Calculated properties

- AlAsTeZn in R3m, (11-20)-oriented surface: r2SCAN+rVV10 surface energy 0.64 J/m2
- ilmenite silver metaantimonate in R-3, (0001)-oriented surface: r2SCAN surface energy 0.29 J/m2
- BaSb2Zn2 in Pnma, (010)-oriented surface: PBEsol surface energy 0.53 J/m2
- Br4Cl2Fe4O10PbSr6 in P-4m2, (101)-oriented surface: r2SCAN+U (remark: may be polar) surface energy 0.73 J/m2
- Cs3NaPb4 in Cmcm, (110)-oriented surface: r2SCAN surface energy 0.18 J/m2
- As2Ba2Zn in Ibam, (010)-oriented surface, outermost layer Ba, subsurface As: r2SCAN+rVV10 surface energy 0.47 J/m2
- Bi2Pb3Te6 in C2/m, (20-1)-oriented surface: r2SCAN surface energy 0.22 J/m2
- ramsdellite-type titanium(IV) oxide, (102)-oriented surface: r2SCAN+rVV10 surface energy 0.92 J/m2; vs experiment: TiO2 (rutile, P42/mnm): mean surface energy = 2.2 J/m² (calorimetry)
- CaMn3Ti4O12 in Im-3, (310) surface: r2SCAN (remark: may be polar) surface energy 1.40 J/m2
- In4As3P in P-43m, (211) surface: r2SCAN+rVV10 surface energy 0.94 J/m2
- G-phase Ni16Si7V6, (100)-oriented surface: r2SCAN surface energy 2.42 J/m2
- ferric orthophosphate (FePO4) in I4_1/amd, (100)-oriented surface: r2SCAN+U surface energy 0.60 J/m2
- barium metaniobate (BaNb2O6) in Pbam, (010)-oriented surface, outermost layer a half-occupied layer of Ba, subsurface O: r2SCAN surface energy 0.78 J/m2
- AsKZn in P6_3/mmc, (11-24)-oriented surface: r2SCAN+rVV10 surface energy 0.59 J/m2
- Cd5S3Se2 in Imm2, (100)-oriented surface, film thickness 8.4 Å: PET-OMAD-S+D3(BJ) (machine-learned potential) surface energy 0.60 J/m2
- B3Mo5 in I4/mcm, (114)-oriented surface: r2SCAN surface energy 3.19 J/m2